DFT results

* Cu3O2Cl2 [No. 2]: r2SCAN+rVV10 shifted to the HSE06 gap absorption threshold for vertical transitions at α = 1 μm⁻¹ 2.91 eV, theoretical offset of the absorption onset above the band gap 0.26 eV, absorption threshold for vertical transitions at α = 10 μm⁻¹ 3.21 eV, α_dir(589 nm) 0.00 per μm, theoretical maximum power conversion efficiency of a 0.5 μm thick solar cell from direct absorption 5.2 %
* Rb2NaBiBr6 [No. 14]: r2SCAN+rVV10 shifted to the HSE06 gap absorption threshold for vertical transitions at α = 1 μm⁻¹ 4.26 eV, theoretical offset of the absorption onset above the band gap 0.16 eV, absorption threshold for vertical transitions at α = 10 μm⁻¹ 4.36 eV, α_dir(589 nm) 0.00 per μm, theoretical maximum power conversion efficiency of a 0.5 μm thick solar cell from direct absorption 0.0 %
* C12H13N3O6 [No. 4]: r2SCAN+rVV10 shifted to the HSE06 gap absorption threshold for vertical transitions at α = 1 μm⁻¹ 3.18 eV, theoretical offset of the absorption onset above the band gap 0.07 eV, absorption threshold for vertical transitions at α = 10 μm⁻¹ 3.20 eV, α_dir(589 nm) 0.00 per μm, theoretical maximum power conversion efficiency of a 0.5 μm thick solar cell from direct absorption 2.8 %
* C3H7N2NaO5 [No. 19]: r2SCAN+rVV10 shifted to the HSE06 gap absorption threshold for vertical transitions at α = 1 μm⁻¹ 5.85 eV, theoretical offset of the absorption onset above the band gap 0.45 eV, absorption threshold for vertical transitions at α = 10 μm⁻¹ 6.73 eV, α_dir(589 nm) 0.00 per μm, theoretical maximum power conversion efficiency of a 0.5 μm thick solar cell from direct absorption 0.0 %